DFT results

Q: What does DFT (LDA) give for SrGaBi₂ (space group P4/mmm)?
A: The cell volume (4 atoms) is 110.1 Å³.